First-principles data

[r²SCAN] C5TaTi4 (space group I4/m): EFG Vzz (Ti) = -0.25 ×10²¹ V/m², ηQ(Ti) = 0.11, Ti quadrupolar coupling magnitude = 1.47 MHz, highest nuclear quadrupole resonance frequency of titanium = 0.316 MHz, EFG Vzz (Ta) = -1.24 ×10²¹ V/m², ηQ(Ta) = 0.00